First-principles data

According to PBEsol+U, MnBeSe2 (P-4m2) (moments aligned in the same direction) has a maximum local spin moment of 4.562 Bohr magnetons.
According to PBEsol+SOC, Mg2NiO3 (P-3m1) has a maximum local spin moment of 1.526 Bohr magnetons and a maximum on-site orbital magnetic moment (absolute value) of 0.136 Bohr magnetons.
According to r²SCAN, BeMn3Te4 (P3m1) (lattice fixed to that of BeCd3Te4) has a maximum local spin moment of 4.661 Bohr magnetons.
At the rMS-RPBEl level, MnBAsO (Pmc21) shows a maximum local spin moment of 3.762 Bohr magnetons.
According to DD-r2SCANH, KNdW2O8 (potassium neodymium tungstate) (C2/m) has a maximum local spin moment of 2.701 Bohr magnetons.
According to r²SCAN, MoTlOCl4 (C2) (+2% uniaxial deformation along [001]) has a maximum local spin moment of 0.852 Bohr magnetons.
At the SCAN+rVV10 level, RbCuMnTe2 (I-4m2) (-1.2% uniaxial strain along [001]) shows a maximum local spin moment of 4.284 Bohr magnetons, a total energy per atom referenced to zero strain of 0.402 meV atom⁻¹ and a uniaxial stress (tension positive) of -0.360 GPa.
At the HSEsol level, NdPd2Sn2 (I4/mmm) (-3% uniaxial strain along [100]) shows a maximum local spin moment of 3.100 Bohr magnetons.
At the r²SCAN level, a (10-10)-oriented surface of CeBr3 (cerium(III) bromide) (P6_3/m) (13.8 Å slab) shows a maximum local spin moment of 0.984 Bohr magnetons.
According to r2SCAN+rVV10, K2CrOF5 (Cmcm) has a maximum local spin moment of 0.939 Bohr magnetons.
According to r²SCAN, PdNiF6 (R-3) (moments alternating up-down-up-down) has a maximum local spin moment of 1.697 Bohr magnetons and an energy relative to the FM-initialized state of 2.090 meV per Ni atom.
At the MN15-L level, a Sn atom occupying a Mg lattice site (SnMg) in antifluorite dimagnesium carbide (sublattice concentration 1/32) shows a maximum local spin moment of 0.082 Bohr magnetons.